orthorhombic HfSnO<sub>4</sub> in Pmn2<sub>1</sub>
functional: r²SCAN
formation energy from the elements: -2.81 eV atom⁻¹

triclinic TlAg<sub>2</sub>AuF<sub>8</sub> in P-1
functional: r²SCAN
formation energy from the elements: -1.49 eV atom⁻¹

hexagonal LaHBr<sub>2</sub> in P6<sub>3</sub>/mmc, 2D form, 1 layer
functional: vdW-DF2
formation energy from the elements: -1.88 eV atom⁻¹

monoclinic RbNaZnS<sub>2</sub> in C2/c
functional: PET-OMat-S+D3(BJ) (machine-learned potential)
formation energy from the elements: -1.11 eV atom⁻¹